Formula & Symmetry & Theory & Conventional cell volume (32 atoms) [Å³] \\
\hline
Re₄CrSi₃ & I4/mcm & r2SCAN & 419.2 \\